compound & space group & theory & result \\
\hline
Zn$_4$Cd$_2$Sc$_8$AlMg & P2/m, No. 10 & r²SCAN & mean distance from the Al site to its 8 nearest neighbours 2.927 Å \\
(112) Al$_2$Au$_2$Th surface & P4/nmm, No. 129 & r²SCAN & adsorption energy of whole NH3 in r2SCAN -1.22 eV \\